[WC] zirconium titanium selenide (Zr3TiSe8) in Cmmm: cell volume (24 atoms) = 604.6 Å³
[PBEsol] TiV3 in P4/nmm: cell volume = 110.8 Å³, number of atoms in the cell = 8, volume per atom = 13.85 Å³
[r2SCAN+rVV10] C5H9Cl5MoNO2 in P2_1: cell volume = 593.9 Å³, number of atoms in the cell = 46
[r2SCANh] post-perovskite CaO3Rh: cell volume (Z = 4) = 220.2 Å³
[PET-OMat-S (machine-learned potential)] C6Si5Sn in C2: cell volume (24 atoms) = 271.7 Å³, volume per atom = 11.32 Å³
[PET-OMat-S (machine-learned potential)] Ge4HfN8Si in R3m: cell volume (hexagonal axes, 42 atoms) = 443.6 Å³
[optB88-vdW] hafnium titanium nitride (Hf4TiN5) in R-3m: cell volume (hexagonal axes) = 338.0 Å³, number of formula units Z = 3
[r2SCAN] lithium gallium aluminum oxide (Li2GaAlO4) in R3m: cell volume (hexagonal axes) = 204.0 Å³, number of formula units Z = 3
[r2SCAN] GePRh4Sb2 in Pm: cell volume = 134.0 Å³, number of formula units Z = 1
[MACE-MPA-0 (machine-learned potential)] Sr2PdPtSb2 in Pc: cell volume (12 atoms) = 331.5 Å³, volume per atom = 27.63 Å³
[r2SCAN+U] copper titanium tantalum oxide (Cu3TiTa3O11) in C2: cell volume = 831.6 Å³, number of formula units Z = 4, volume per atom = 11.55 Å³
[r2SCAN+U] manganese dioxide (MnO2) in I4_1/amd: cell volume = 122.5 Å³, number of atoms in the cell = 12, volume per atom = 10.21 Å³
[rVV10] FeMoSe4Cl in P4/nmm: cell volume = 392.3 Å³, number of formula units Z = 2
[PBE] AsIn4N3 in Amm2: cell volume = 305.3 Å³, number of formula units Z = 2
[r2SCAN+D3(BJ)-ATM] sodium rhodium fluoride (NaRhF6) in R-3: cell volume (hexagonal axes) = 327.9 Å³, number of atoms in the cell = 24, volume per atom = 13.66 Å³
[PBEsol] intermetallic BeZr in Cmcm: cell volume (8 atoms) = 124.6 Å³
[PBEsol] intermetallic Mn4ZnAl in Cmmm: cell volume (12 atoms) = 135.0 Å³
[r2SCAN] NaBrO4·H2O in C2/c: cell volume (72 atoms) = 933.1 Å³
[r2SCAN+U] scandium chromium vanadium oxide (ScCrV2O6) in P1: cell volume (10 atoms) = 104.3 Å³, volume per atom = 10.43 Å³
[PET-OMat-S (machine-learned potential)] intermetallic Fe5Co2 in Fmmm: cell volume = 320.2 Å³, number of atoms in the cell = 28
[r2SCAN+U] calcium chromium oxide (CaCrO3) in Pnma: cell volume = 209.4 Å³, number of atoms in the cell = 20
[LDA] NiSn2 in Fm-3m: cell volume = 230.3 Å³, number of atoms in the cell = 12
[r2SCAN] intermetallic MgCu6In in P-6m2: cell volume = 107.2 Å³, number of formula units Z = 1
[vdW-DF3-opt1] S2Se4Zr3 in R3: cell volume (hexagonal axes, Z = 3) = 641.4 Å³